First-principles data

DFT-r2SCAN predicts that Sc2Hf2Sn2N (I4/mmm) has a mean atomic volume of 20.4 Å3/atom. DFT-r2SCAN predicts that Cu2MnSnSe3S (Cm) has a mean atomic volume of 22.8 Å3/atom. DFT-r2SCAN gives Ru4CoAl5 (P4/mmm) a mean atomic volume of 12.9 Å3/atom. DFT-r2SCAN gives BaCu3Sb2 (C2/m) a mean atomic volume of 22.4 Å3/atom.